Calculated properties

As measured, Pr2W2O9 (P21/c) has a density of 7690 kg/m³. Within DFT (r2SCAN), Pr$_2$W$_2$O$_9$ in P2$_1$/c (remark: 4f levels left out) is found to have an E above hull of 0.0 meV per atom, a density of 7.76 g/cm3 and a ΔH$_f$ (incl. SOC) of -2.958 eV per atom.
Within DFT (r2SCAN), NaBa$_2$NpO$_6$ in Fm-3m is found to have an E above hull of 0.0 meV per atom, a cohesive energy (E$_{coh}$) of 5.55 eV per atom, a density of 6.69 g/cm3 and a ΔH$_f$ (incl. SOC) of -2.943 eV per atom.
Within r²SCAN+U, Li$_2$Ni$_2$PdO$_6$ in C2/m is found to have an E above hull of 39 meV per atom and a density of 5.20 g/cm3.
Within DFT (r2SCAN), Tl2HfSi2O7 in P21/m is found to have an E above hull of 0.0 meV per atom, a cohesive energy (E$_{coh}$) of 6.02 eV per atom, a density of 7.18 g/cm3 and a ΔH$_f$ (incl. SOC) of -2.679 eV per atom.
Within r²SCAN+rVV10, C$_{10}$H$_{14}$N$_4$S$_2$ in P2$_1$/c is found to have an E above hull of 176 meV per atom, a cohesive energy (E$_{coh}$) of 4.57 eV per atom and a density of 1.46 g/cm3.
Within r²SCAN+rVV10, RbPdUS$_3$ in Cmcm is found to have an E above hull of 0.0 meV per atom, a cohesive energy (E$_{coh}$) of 4.86 eV per atom, a density of 6.03 g/cm3 and a ΔH$_f$ (incl. SOC) of -1.452 eV per atom.
Within DFT (r2SCAN), LiCuHfSe$_3$ in P2$_1$/m is found to have an E above hull of 7 meV per atom, a cohesive energy (E$_{coh}$) of 4.42 eV per atom, a density of 6.48 g/cm3 and a ΔH$_f$ (incl. SOC) of -1.184 eV per atom.
C$_{10}$H$_8$MnN$_{14}$ in P-1 was studied in r²SCAN+rVV10, where its E above hull equals 376 meV per atom, its cohesive energy (E$_{coh}$) equals 4.85 eV per atom and its density equals 1.73 g/cm3.
Within r²SCAN+rVV10, RbOsH$_2$Cl$_8$ in P-1 is found to have an E above hull of 10 meV per atom, a cohesive energy (E$_{coh}$) of 3.03 eV per atom, a density of 3.34 g/cm3 and a ΔH$_f$ (incl. SOC) of -0.983 eV per atom.
Within r²SCAN+rVV10, Cs$_2$TeS$_4$ in C2/m is found to have an E above hull of 3 meV per atom, a cohesive energy (E$_{coh}$) of 3.13 eV per atom, a density of 3.86 g/cm3 and a ΔH$_f$ (incl. SOC) of -0.787 eV per atom.
NaZn$_2$InTe$_4$ in I-42m was studied in r²SCAN+rVV10, where its E above hull equals 59 meV per atom, its cohesive energy (E$_{coh}$) equals 2.72 eV per atom, its density equals 4.99 g/cm3 and its ΔH$_f$ (incl. SOC) equals -0.567 eV per atom.
Within r²SCAN+U+rVV10, CdNiCl$_4$ in C2/m is found to have an E above hull of 23 meV per atom and a density of 3.90 g/cm3.
Within r²SCAN+U, Cu2NiO4 in I41/a is found to have an E above hull of 145 meV per atom and a density of 6.16 g/cm3.
Within r²SCAN+rVV10, V$_3$O$_6$(AsO$_4$) in P-4m2 is found to have an E above hull of 22 meV per atom, a cohesive energy (E$_{coh}$) of 5.50 eV per atom and a density of 3.73 g/cm3.
Within DFT (r2SCAN), RbV$_3$O$_8$ in P2$_1$/m is found to have an E above hull of 0.0 meV per atom, a cohesive energy (E$_{coh}$) of 5.65 eV per atom and a density of 3.66 g/cm3.
Cs3Tb3NpS8 in R-3m was studied in r²SCAN+rVV10 (remark: 4f levels left out), where its E above hull equals 11 meV per atom, its density equals 4.96 g/cm3, its net moment of the non-4f electrons equals 0.00 μB per formula unit and its ΔH$_f$ (incl. SOC) equals -2.102 eV per atom.
K$_5$OI$_2$Br in Immm was studied in r²SCAN+rVV10, where its E above hull equals 46 meV per atom, its cohesive energy (E$_{coh}$) equals 2.90 eV per atom, its density equals 2.89 g/cm3 and its ΔH$_f$ (incl. SOC) equals -1.574 eV per atom.
Experimentally, Cu2SiS3 (Cc) has a density of 3.63 g/cm³ (low-temperature). monoclinic Cu$_2$SiS$_3$ was studied in DFT (r2SCAN), where its E above hull equals 22 meV per atom, its cohesive energy (E$_{coh}$) equals 4.09 eV per atom and its density equals 3.99 g/cm3.
Within r²SCAN+rVV10, CuAl$_5$Te$_8$ in F-43m is found to have an E above hull of 59 meV per atom, a cohesive energy (E$_{coh}$) of 3.50 eV per atom, a density of 5.38 g/cm3 and a ΔH$_f$ (incl. SOC) of -0.424 eV per atom.
Experimentally, Th2Se5 (tetragonal, P42/nmc) has a density of 8.34 g/cm³ (calculated from X-ray cell). Th$_2$Se$_5$ in Pbcn was studied in DFT (r2SCAN), where its E above hull equals 0.0 meV per atom, its cohesive energy (E$_{coh}$) equals 5.28 eV per atom, its density equals 8.24 g/cm3 and its ΔH$_f$ (incl. SOC) equals -1.771 eV per atom.
elpasolite Rb2KScF6 in Fm-3m was studied in DFT (r2SCAN), where its E above hull equals 10 meV per atom, its cohesive energy (E$_{coh}$) equals 4.72 eV per atom and its density equals 3.34 g/cm3.
Within r²SCAN+rVV10, C$_{17}$H$_{14}$N$_2$O$_3$ in P-1 is found to have an E above hull of 195 meV per atom, a cohesive energy (E$_{coh}$) of 5.23 eV per atom and a density of 1.50 g/cm3.
Within DFT (r2SCAN), KPrF$_4$ in Pnma (remark: 4f levels left out) is found to have an E above hull of 0.0 meV per atom and a density of 4.61 g/cm3.
RbNaRu2O8 in P2/c was studied in DFT (r2SCAN), where its E above hull equals 33 meV per atom, its cohesive energy (E$_{coh}$) equals 4.26 eV per atom and its density equals 3.68 g/cm3.